Computed values

When Sr5As2P6 [C2/m, #12] (at 300 K) is calculated with r2SCAN+rVV10, the κL ∥ a (within one 100 nm grain) is 1.9 W/mK, the b-axis lattice thermal conductivity of a single 100 nm grain is 2.0 W/mK and the phonon thermal conductivity in the c direction inside one 100 nm grain is 2.1 W/mK.
We ran GGA-PBEsol on MgAl2SiO6 [R-3, #148] and found that its theoretical bandgap is 5.59 eV.
When BaPt2As [I-42d] (-3% uniaxial strain along [110]) is calculated with PET-OMat-S (machine-learned potential) (remark: without LO-TO splitting), the highest phonon wavenumber at q = 0 (without LO–TO splitting) is 303 cm⁻¹.
When ordered PbTi0.5Hf0.5O3 [P4mm, #99] is calculated with PBEsol+U, the theoretical direct band gap is 2.264 eV.
We ran r²SCAN on Nb2Fe3Pt [P63/mmc, #194] and found that its cell volume per atom is 14.5 Å³/atom.
When NiSnF6 [R-3, #148] (-2% uniaxial strain along [0001]) is calculated with vdW-DF-C09 (remark: doubtful: it relaxed to a cell whose proportions differ from the given one's by over 8%), the theoretical bandgap is 1.27 eV.
We ran PET-MAD, harmonic, on a structure that the potential relaxed and DFT didn't on Cu4GeO4 [P42/n, #86] and found that its lowest zone-center optical phonon frequency (MLIP, imaginary shown as negative) is 65 cm⁻¹, its MLIP highest zone-center phonon frequency without the non-analytical correction is 727 cm⁻¹, its lowest vibrational wavenumber among modes that double the unit cell (machine-learned force field, negative when imaginary) is 41 cm⁻¹, its MLIP minimum phonon frequency ω_min (negative if imaginary, otherwise 0) is 0 cm⁻¹, its maximum phonon frequency (machine-learning potential) is 727 cm⁻¹ and its MLIP-predicted mean phonon wavenumber is 302 cm⁻¹.
When SrScAg2 [P4/mmm] is calculated with r²SCAN, the reflectance dip wavelength is 620 nm and the reflectance at the dip is 43 %.